PBE predicts that CeS (cerium monosulfide) [Fm-3m] has a cell volume V of 183.8 Å³ and a number of formula units Z of 4.
SevenNet-0 (machine-learned potential) gives LaGa2Al2 [I4/mmm] a conventional cell volume (Z = 2) of 206.1 Å³.
PET-OMat-S (machine-learned potential) gives SnO2 (tin dioxide) [P3_221] a unit cell volume (9 atoms) of 162.1 Å³.
r²SCAN predicts that Ir4Si3 [Ia-3d] has a volume of the conventional unit cell of 1544 Å³ and a number of formula units Z of 16.